Simulation summary

Crystal  Symmetry  Method  Result  expt.
Mn1 Mo1 Nb2  Pmma  DFT (r2SCAN)  largest spin moment within a sphere 2.57 μB  -
GdPtSi  I41md  DFT (r2SCAN)  largest spin moment within a sphere 7.09 μB; best other order less best altermagnet -6.2 meV per magnetic atom  -
VRh5In4  P4/mmm  DFT (r2SCAN)  largest spin moment within a sphere 1.25 μB  -
Co1 Fe1 O12 Ta4  Cmmm  r2SCAN+U  largest spin moment within a sphere 3.48 μB  -
F14 K5 V3  Cccm  r2SCAN+U  largest spin moment within a sphere 1.55 μB; mean spin splitting in the top 1 eV of filled states 0.020 eV; mean spin splitting in the bottom 1 eV of empty states 0.009 eV; best other order less best altermagnet 0.0 meV per magnetic atom  F14 K5 V3 (chiolite type, P4/mnc): ordered moment 1.5 μB (single crystal, for V, 4.2 K, V(2) site, approximate, neutron diffraction)
CsCoUSe3  P21/m  r2SCAN+rVV10  largest spin moment within a sphere 2.18 μB  -
As2 Ca1 Fe1 Mn1  I-4m2  DFT (r2SCAN)  largest spin moment within a sphere 3.52 μB  -
K2Os3WO12  Cm  DFT (r2SCAN)  largest spin moment within a sphere 0.94 μB  -